Computed values

Calculations on NbP<sub>2</sub>Se<sub>7</sub> (R-3c) with r²SCAN+rVV10 yield a cell volume V (hexagonal axes, Z = 6) of 1625 Å³.

With r²SCAN, we obtain for CuAlSnS<sub>4</sub> (P4<sub>1</sub>22) a cell volume of 530.0 Å³, a number of atoms in the cell of 28 and a volume per atom of 18.93 Å³.

With r²SCAN, we obtain for Pd<sub>15</sub>AgSn<sub>4</sub> (P4/mmm) a conventional cell volume of 318.4 Å³ and a number of formula units Z of 1.

With r²SCAN+rVV10, we obtain for BaSbF (Pnma) a unit-cell volume of 346.0 Å³ and a number of atoms in the cell of 12.

With PBEsol, we obtain for Sn<sub>4</sub>PbTe<sub>5</sub> (I4) a volume of the unit cell (20 atoms) of 630.9 Å³.

Calculations on TaPd (P4/nmm) with r²SCAN yield a unit-cell volume of 65.55 Å³ and a number of atoms in the cell of 4.

Calculations on AlB2-type HfB2 (P6/mmm) with r²SCAN yield a unit cell volume of 29.57 Å³ and a number of formula units Z of 1.

Calculations on RuV<sub>2</sub>O<sub>5</sub> (C2) with r²SCAN+U yield a conventional cell volume (64 atoms) of 661.8 Å³.

Calculations on ordered ZnS<sub>0.5</sub>Se<sub>0.5</sub> (P-4m2) with PET-OMat-S (machine-learned potential) yield a unit cell volume (4 atoms) of 87.49 Å³.

With LDA, we obtain for SnPbO2 (Cmc21) a unit cell volume (Z = 4) of 271.8 Å³ and a volume per atom of 16.99 Å³.

Calculations on P (R-3m) with LDA yield a cell volume (hexagonal axes, 24 atoms) of 515.1 Å³ and a volume per atom of 21.46 Å³.

With r²SCAN+rVV10, we obtain for h-boron nitride a volume of the unit cell (Z = 2) of 35.39 Å³ and a volume per atom of 8.848 Å³.

Calculations on ZrPd<sub>2</sub>Ga (Fm-3m) with r²SCAN yield a unit-cell volume (16 atoms) of 263.9 Å³ and a volume per atom of 16.50 Å³.

With PBEsol, we obtain for Ta<sub>2</sub>PtTi<sub>3</sub> (R-3m) a unit-cell volume (hexagonal axes, 18 atoms) of 295.1 Å³.

Calculations on Hf<sub>2</sub>PtPd (Amm2) with r²SCAN yield a conventional cell volume of 148.5 Å³ and a number of atoms in the cell of 8.

With r²SCAN, we obtain for La<sub>12</sub>Y<sub>11</sub>AlO<sub>24</sub>(O<sub>2</sub>)<sub>12</sub> (Cm) a conventional cell volume (Z = 2) of 2017 Å³.

Calculations on Sr6CSeCl6 (P4/mmm) with GAM yield a cell volume V of 435.4 Å³, a number of formula units Z of 1 and a volume per atom of 31.10 Å³.

Calculations on Ca<sub>3</sub>Au<sub>2</sub>Bi<sub>2</sub> (Cmmm) with r²SCAN+rVV10 yield a cell volume of 369.6 Å³ and a number of atoms in the cell of 14.

Calculations on MgAg3ZnGa (P21/m) with PET-OMAD-S (machine-learned potential) yield a volume of the conventional unit cell (Z = 2) of 199.1 Å³.

Calculations on Ti<sub>5</sub>Mo<sub>3</sub> (Im-3m) with r²SCAN yield a cell volume of 255.7 Å³, a number of formula units Z of 2 and a volume per atom of 15.98 Å³.

Calculations on sulfur dioxide (SO<sub>2</sub>) (Aea2) with r²SCAN+rVV10 yield a volume of the unit cell (12 atoms) of 203.5 Å³.

With HSE06, we obtain for BaSrO<sub>2</sub> (P-3m1) a conventional cell volume of 148.9 Å³ and a number of formula units Z of 2.

Calculations on Cs<sub>2</sub>NaIrH<sub>6</sub> (Fm-3m) with PBE yield a conventional cell volume of 667.6 Å³ and a number of formula units Z of 4.

Calculations on CoPt4 (I4/m) with PBEsol yield a cell volume V of 142.8 Å³ and a number of formula units Z of 2.

Calculations on Ir2Ni2ReW (P21/m) with r²SCAN yield a conventional cell volume (Z = 2) of 159.1 Å³.

With PBEsol, we obtain for Y<sub>2</sub>Co<sub>5</sub>As<sub>2</sub> (P4/mmm) a volume of the conventional unit cell of 130.8 Å³ and a number of formula units Z of 1.

Calculations on As2O3 (Pna21) with r²SCAN yield a cell volume V of 338.4 Å³ and a number of atoms in the cell of 20.

Calculations on NbRu<sub>3</sub> (P6<sub>3</sub>/mmc) with HSE06 yield a conventional cell volume of 114.1 Å³, a number of atoms in the cell of 8 and a volume per atom of 14.26 Å³.

Calculations on La2FeSn (R3m) with r²SCAN (remark: not the ground state) yield a unit cell volume (hexagonal axes) of 325.5 Å³, a number of formula units Z of 3 and a volume per atom of 27.12 Å³.

Calculations on SnGeSeTe (R3m) with LDA yield a unit-cell volume (hexagonal axes) of 311.7 Å³ and a number of atoms in the cell of 12.

Calculations on Co<sub>6</sub>BGe<sub>2</sub> (P-62m) with r²SCAN (remark: doubtful) yield a unit-cell volume of 95.80 Å³ and a number of atoms in the cell of 9.

Calculations on EuAl4 (I4/mmm) with PBEsol yield a volume of the unit cell (10 atoms) of 204.3 Å³.